Calculated properties

1. trigonal Mg4SnSiO8 (P3m1): r2SCAN volume of the conventional unit cell (14 atoms) 157.0 Å³
2. orthorhombic antimony monohydride (Aem2): rev-vdW-DF2 cell volume V (8 atoms) 166.1 Å³, volume per atom 20.76 Å³
3. Sm2YCuO5 (P21/m): r2SCAN cell volume V (Z = 2) 268.7 Å³
4. tetragonal lead zirconate (P4mm): PET-MAD-S 1.6 (machine-learned potential) volume of the conventional unit cell 72.98 Å³, number of atoms in the cell 5